Calculated properties

compound & method & remark & result \\
\hline
amorphous C54Si22N18O6 at 2.639 g/cm³ & r2SCAN+rVV10 & a learned potential made the glass & Young's modulus 244 GPa; mean coordination 3.26; mean bond length 1.622 Å; formation energy -0.204 eV/atom; pressure -0.47 GPa \\
a-Si$_{42}$N$_{35}$H$_{23}$ (at.%, density 2.465 g/cm³) & r2SCAN+rVV10 & a learned potential made the glass & Young's modulus 145.124 GPa; mean bond length 1.849 Å; formation energy -0.598 eV/atom; pressure 1.024 GPa \\
a-Si$_{75}$C$_5$H$_{20}$ (at.%, density 2.280 g/cm³) & r2SCAN+rVV10 & a learned potential made the glass & Young's modulus 104.558 GPa; mean coordination 4.009; mean bond length 2.310 Å; formation energy 0.219 eV/atom; pressure 3.239 GPa \\
a-B$_{39}$C$_{22}$N$_{39}$ (density 2.855 g/cm³) & r2SCAN+rVV10 & a learned potential made the glass & Young's modulus 421.238 GPa; mean coordination 3.468; mean bond length 1.510 Å; formation energy -0.467 eV/atom; pressure 5.985 GPa \\